DFT results

## C12H13N3O6 [P21]
r2SCAN+rVV10 shifted to the HSE06 gap results
refractive index at 589 nm in a direction 38° from the a axis: 1.73
refractive index n_b at 589 nm: 1.78
n (λ = 589 nm, E at 51° to c): 2.04

## strontium cobalt ruthenium oxide Sr₃CoRuO₆ [C2/c, No. 15]
r2SCAN+U shifted to the HSE06 gap results
RI at 589 nm (vibration direction 48° from b): 2.13
RI at 589 nm (vibration direction 43° from b): 2.20
refractive index at 589 nm in a direction 34° from the a axis: 2.38

## Na3Sr2NpO6 [C2/m]
r2SCAN shifted to the HSE06 gap results
refractive index (589 nm, nearly ⊥ ab plane): 1.77
refractive index at 589 nm in a direction 5° from the a axis: 1.83
refractive index n_b at 589 nm: 1.84

## CaBiBS₄ [C2/m, No. 12]
r2SCAN+rVV10 shifted to the HSE06 gap results
refractive index at 589 nm in a direction 41° from the a axis: 2.46
n (λ = 589 nm, E at 23° to c): 2.71
refractive index n_b at 589 nm: 2.99